| Formula | Space group | System | Functional | Remark | Result |
|---|---|---|---|---|---|
| V8Ni | I4/mmm | - | MEAM (force field) | - | Voigt–Reuss–Hill shear modulus 63.80 GPa; modulus of elasticity (Hill average) 170.1 GPa; elastic stiffness coefficient c11 241.0 GPa; elastic stiffness coefficient c12 145.7 GPa; elastic stiffness coefficient c13 125.8 GPa; elastic stiffness coefficient c33 253.3 GPa |
| HgMg3S2Se2 | Pmm2 | - | PET-OMat-S (machine-learned potential) | - | Voigt–Reuss–Hill shear modulus 16.60 GPa; modulus of elasticity (Hill average) 44.68 GPa; VRH Poisson's ratio 0.346; polycrystalline longitudinal sound velocity 4.211 km s⁻¹; transverse wave speed cT in a polycrystalline solid 2.043 km s⁻¹; ΘD (elastic) 231.1 K |
| Ta3NbW2Ru2 | Pmm2 | - | MACE-MPA-0 (machine-learned potential) | - | Voigt–Reuss–Hill shear modulus 111.7 GPa; modulus of elasticity (Hill average) 295.9 GPa; VRH Poisson's ratio 0.325; polycrystalline longitudinal sound velocity 5.342 km s⁻¹; transverse wave speed cT in a polycrystalline solid 2.719 km s⁻¹; ΘD (elastic) 355.8 K |
| SrCu3Ge4O12 | Im-3 | constrained to the SrCu3Sn4O12 lattice | MACE-MPA-0 (machine-learned potential) | - | Voigt–Reuss–Hill shear modulus 17.62 GPa; modulus of elasticity (Hill average) 49.28 GPa; elastic stiffness coefficient c11 149.1 GPa; elastic stiffness coefficient c12 47.11 GPa; elastic stiffness coefficient c44 6.97 GPa; VRH Poisson's ratio 0.399 |
| MgCd2Te3 | Cm | constrained to the MgZn2Te3 lattice | r²SCAN | - | Voigt–Reuss–Hill shear modulus 9.53 GPa; modulus of elasticity (Hill average) 27.36 GPa; VRH Poisson's ratio 0.435; polycrystalline longitudinal sound velocity 3.790 km s⁻¹; transverse wave speed cT in a polycrystalline solid 1.284 km s⁻¹ |
| HfTiSi4 | Pmma | - | PET-OMat-S (machine-learned potential) | - | Voigt–Reuss–Hill shear modulus 86.99 GPa; modulus of elasticity (Hill average) 212.3 GPa; VRH Poisson's ratio 0.221; polycrystalline longitudinal sound velocity 6.317 km s⁻¹; transverse wave speed cT in a polycrystalline solid 3.783 km s⁻¹; ΘD (elastic) 500.7 K |
| ZrTi3S8 | R-3m | - | GFN1-xTB (tight binding) | - | Voigt–Reuss–Hill shear modulus 16.36 GPa; modulus of elasticity (Hill average) 41.35 GPa; ω_max(Γ) of the simulation cell 342.9 cm-1; VRH Poisson's ratio 0.264; polycrystalline longitudinal sound velocity 3.839 km s⁻¹; transverse wave speed cT in a polycrystalline solid 2.176 km s⁻¹ |
| SnPb2CdS4 | P4/mmm | - | PET-MAD-S 1.6 (machine-learned potential) | - | Voigt–Reuss–Hill shear modulus 28.46 GPa; modulus of elasticity (Hill average) 73.72 GPa; ω_max(Γ) of the simulation cell 151.3 cm-1; VRH Poisson's ratio 0.295; polycrystalline longitudinal sound velocity 3.885 km s⁻¹; transverse wave speed cT in a polycrystalline solid 2.095 km s⁻¹ |
| AgPtAu6 | I4/mmm | constrained to the MgPtAu6 lattice | MACE-MPA-0 (machine-learned potential) | - | Voigt–Reuss–Hill shear modulus 27.20 GPa; modulus of elasticity (Hill average) 76.73 GPa; elastic stiffness coefficient c11 167.3 GPa; elastic stiffness coefficient c12 137.0 GPa; elastic stiffness coefficient c13 128.8 GPa; elastic stiffness coefficient c33 163.3 GPa |
| Cd2Zn2SeTe3 | P3m1 | - | MACE-MPA-0 (machine-learned potential) | - | Voigt–Reuss–Hill shear modulus 15.34 GPa; modulus of elasticity (Hill average) 40.83 GPa; elastic stiffness coefficient c11 61.75 GPa; elastic stiffness coefficient c12 33.87 GPa; elastic stiffness coefficient c13 23.60 GPa; elastic stiffness coefficient c33 76.18 GPa |
| In3GaAl4Sb8 | Pm | - | MACE-MPA-0 (machine-learned potential) | - | Voigt–Reuss–Hill shear modulus 21.22 GPa; modulus of elasticity (Hill average) 55.14 GPa; VRH Poisson's ratio 0.299; calculated Vickers hardness (empirical relation) 3.204 GPa; polycrystalline longitudinal sound velocity 3.913 km s⁻¹; transverse wave speed cT in a polycrystalline solid 2.094 km s⁻¹ |
| NaZnPbSb | F-43m | - | vdW-DF3-opt2 | - | Voigt–Reuss–Hill shear modulus 5.68 GPa; modulus of elasticity (Hill average) 16.16 GPa; elastic stiffness coefficient c11 45.54 GPa; elastic stiffness coefficient c12 29.14 GPa; elastic stiffness coefficient c44 4.43 GPa; VRH Poisson's ratio 0.422 |
| Ag4Au5Cu | P2/m | - | EAM (force field) | - | Voigt–Reuss–Hill shear modulus 35.39 GPa; modulus of elasticity (Hill average) 98.02 GPa; VRH Poisson's ratio 0.385; polycrystalline longitudinal sound velocity 3.543 km s⁻¹; transverse wave speed cT in a polycrystalline solid 1.534 km s⁻¹; ΘD (elastic) 203.3 K |
| CaZn3Ge2 | C2/m | - | PET-OMAD-S (machine-learned potential) | - | Voigt–Reuss–Hill shear modulus 20.58 GPa; modulus of elasticity (Hill average) 55.59 GPa; VRH Poisson's ratio 0.351; polycrystalline longitudinal sound velocity 3.931 km s⁻¹; transverse wave speed cT in a polycrystalline solid 1.885 km s⁻¹; ΘD (elastic) 239.8 K |
| Fe3GaSn2 | P6/mmm | - | MACE-MPA-0 (machine-learned potential) | not the ground state | Voigt–Reuss–Hill shear modulus 55.90 GPa; modulus of elasticity (Hill average) 142.7 GPa; elastic stiffness coefficient c11 183.1 GPa; elastic stiffness coefficient c12 85.82 GPa; elastic stiffness coefficient c13 47.02 GPa; elastic stiffness coefficient c33 232.0 GPa |
| Cs2RbNa15As6 | P31m | - | PET-OMAD-S+D3(BJ) (machine-learned potential) | - | Voigt–Reuss–Hill shear modulus 11.43 GPa; modulus of elasticity (Hill average) 28.49 GPa; ω_max(Γ) of the simulation cell 234.8 cm-1; mixing enthalpy with respect to P3m1 RbNa5As2 and P3m1 CsNa5As2 2.032 meV/atom; VRH Poisson's ratio 0.246; polycrystalline longitudinal sound velocity 3.391 km s⁻¹ |
| GaAl3As2Sb2 | P3m1 | - | PET-OMAD-S (machine-learned potential) | - | Voigt–Reuss–Hill shear modulus 28.96 GPa; modulus of elasticity (Hill average) 74.03 GPa; elastic stiffness coefficient c11 94.16 GPa; elastic stiffness coefficient c12 38.46 GPa; elastic stiffness coefficient c13 29.93 GPa; elastic stiffness coefficient c33 116.4 GPa |
| Pd7Au | Fm-3m | - | PET-MAD-S 1.6 (machine-learned potential) | - | Voigt–Reuss–Hill shear modulus 37.35 GPa; modulus of elasticity (Hill average) 104.0 GPa; elastic stiffness coefficient c11 186.2 GPa; elastic stiffness coefficient c12 148.0 GPa; elastic stiffness coefficient c44 58.36 GPa; VRH Poisson's ratio 0.392 |
| MoCuO4 | Cmmm | - | MACE-MPA-0 (machine-learned potential) | - | Voigt–Reuss–Hill shear modulus 46.88 GPa; modulus of elasticity (Hill average) 122.8 GPa; VRH Poisson's ratio 0.309; polycrystalline longitudinal sound velocity 5.717 km s⁻¹; transverse wave speed cT in a polycrystalline solid 3.003 km s⁻¹; ΘD (elastic) 438.0 K |
| Mg4ZnSe5 | R3m | - | PET-MAD-S 1.6 (machine-learned potential) | - | Voigt–Reuss–Hill shear modulus 19.03 GPa; modulus of elasticity (Hill average) 50.54 GPa; elastic stiffness coefficient c11 79.56 GPa; elastic stiffness coefficient c12 35.19 GPa; elastic stiffness coefficient c13 30.42 GPa; elastic stiffness coefficient c33 88.45 GPa |
| YNaOS | R-3m | - | SevenNet-l3i5 (machine-learned potential) | - | Voigt–Reuss–Hill shear modulus 33.37 GPa; modulus of elasticity (Hill average) 83.37 GPa; elastic stiffness coefficient c11 114.8 GPa; elastic stiffness coefficient c12 52.03 GPa; elastic stiffness coefficient c13 34.27 GPa; elastic stiffness coefficient c33 61.32 GPa |
| BaRhIrSn2 | I-4m2 | - | PET-OMAD-S (machine-learned potential) | - | Voigt–Reuss–Hill shear modulus 35.05 GPa; modulus of elasticity (Hill average) 91.17 GPa; elastic stiffness coefficient c11 130.1 GPa; elastic stiffness coefficient c12 57.17 GPa; elastic stiffness coefficient c13 57.10 GPa; elastic stiffness coefficient c33 92.79 GPa |
| NaSrSb | F-43m | - | GGA-PBEsol | - | Voigt–Reuss–Hill shear modulus 13.91 GPa; modulus of elasticity (Hill average) 35.50 GPa; elastic stiffness coefficient c11 47.41 GPa; elastic stiffness coefficient c12 15.91 GPa; elastic stiffness coefficient c44 12.81 GPa; ω_max(Γ) of the simulation cell 144.5 cm-1 |
| W3Ga | Pm-3n | - | PET-OMAD-S (machine-learned potential) | - | Voigt–Reuss–Hill shear modulus 112.2 GPa; modulus of elasticity (Hill average) 293.1 GPa; elastic stiffness coefficient c11 469.5 GPa; elastic stiffness coefficient c12 143.5 GPa; elastic stiffness coefficient c44 87.05 GPa; VRH Poisson's ratio 0.306 |
| Sr3ZnN2O | P4/mmm | - | MACE-MPA-0+D3(BJ) (machine-learned potential) | - | Voigt–Reuss–Hill shear modulus 36.88 GPa; modulus of elasticity (Hill average) 94.56 GPa; elastic stiffness coefficient c11 124.8 GPa; elastic stiffness coefficient c12 38.59 GPa; elastic stiffness coefficient c13 36.91 GPa; elastic stiffness coefficient c33 184.9 GPa |
| PtAu2Cu4 | I4/mmm | - | MACE-MPA-0 (machine-learned potential) | - | Voigt–Reuss–Hill shear modulus 47.21 GPa; modulus of elasticity (Hill average) 126.2 GPa; elastic stiffness coefficient c11 198.3 GPa; elastic stiffness coefficient c12 72.83 GPa; elastic stiffness coefficient c13 113.8 GPa; elastic stiffness coefficient c33 161.7 GPa |
| CaCd | Pnma | - | MACE-MPA-0 (machine-learned potential) | - | Voigt–Reuss–Hill shear modulus 12.87 GPa; modulus of elasticity (Hill average) 33.39 GPa; VRH Poisson's ratio 0.298; polycrystalline longitudinal sound velocity 3.256 km s⁻¹; transverse wave speed cT in a polycrystalline solid 1.748 km s⁻¹; ΘD (elastic) 186.9 K |
| Al3GaS4Te2 | Cm | - | GGA-PBEsol | - | Voigt–Reuss–Hill shear modulus 17.37 GPa; modulus of elasticity (Hill average) 43.14 GPa; VRH Poisson's ratio 0.242; polycrystalline longitudinal sound velocity 3.797 km s⁻¹; transverse wave speed cT in a polycrystalline solid 2.215 km s⁻¹; ΘD (elastic) 249.9 K |
| V3Ta4 | R-3 | - | PET-OMAD-S (machine-learned potential) | - | Voigt–Reuss–Hill shear modulus 24.80 GPa; modulus of elasticity (Hill average) 70.96 GPa; elastic stiffness coefficient c11 201.0 GPa; elastic stiffness coefficient c12 153.2 GPa; elastic stiffness coefficient c13 156.3 GPa; elastic stiffness coefficient c33 200.3 GPa |
| CaZr2SO8 | Cmmm | - | MACE-MPA-0 (machine-learned potential) | - | Voigt–Reuss–Hill shear modulus 78.85 GPa; modulus of elasticity (Hill average) 203.2 GPa; VRH Poisson's ratio 0.289; polycrystalline longitudinal sound velocity 7.742 km s⁻¹; transverse wave speed cT in a polycrystalline solid 4.220 km s⁻¹; ΘD (elastic) 612.9 K |
| NaBe4As3 | R-3m | - | PET-MAD-S 1.6 (machine-learned potential) | - | Voigt–Reuss–Hill shear modulus 49.86 GPa; modulus of elasticity (Hill average) 118.2 GPa; elastic stiffness coefficient c11 162.6 GPa; elastic stiffness coefficient c12 30.81 GPa; elastic stiffness coefficient c13 17.92 GPa; elastic stiffness coefficient c33 115.9 GPa |
| UPtSb | P6_3/mmc | - | r²SCAN | doubtful | Voigt–Reuss–Hill shear modulus 21.54 GPa; modulus of elasticity (Hill average) 61.08 GPa; elastic stiffness coefficient c11 161.6 GPa; elastic stiffness coefficient c12 152.9 GPa; elastic stiffness coefficient c13 80.93 GPa; elastic stiffness coefficient c33 173.7 GPa |